{"compound": "CdIn₂TiO₆", "space_group": "R3", "method": "r2SCAN", "energy above the ground-state hull [meV atom⁻¹]": 54, "cohesive energy (E_coh) [eV per atom]": 4.91, "density [g/cm3]": 6.56}
{"compound": "Bi2Si3O9", "space_group": "P63/m", "system": "interstitial Si", "method": "r2SCAN with HSE06 band edges", "(4+/2+) CTL above the VBM [eV]": 2.68, "(4+/2+) CTL below the CBM [eV]": 2.40, "(2+/+) CTL above the VBM [eV]": 3.30, "(2+/+) CTL below the CBM [eV]": 1.79, "(-/2-) CTL above the VBM [eV]": 4.76, "(-/2-) CTL below the CBM [eV]": 0.32}
{"compound": "cobalt monoboride", "space_group": "Cmcm", "method": "HSE06", "DOS near EF (about ±0.2 eV) [states/eV per atom]": 0.178, "mean Fermi velocity ⟨vF⟩ [10⁵ m/s]": 4.671}
{"compound": "Cr₇Ga₃", "space_group": "C2/m", "system": "uniaxial ε_[010] = +4.5%, ε⊥ = 0", "method": "PBEsol", "remark": "doubtful", "total magnetic moment per atom [μB per atom]": 0.3}